Computed values

## film of ZnSnAs2 (110) on MgMoO4 (110)
r2SCAN+rVV10 with HSE06 band edges results
valence band offset Ev(ZnSnAs2) − Ev(MgMoO4): 3.28 eV
conduction band offset Ec(ZnSnAs2) − Ec(MgMoO4): -1.20 eV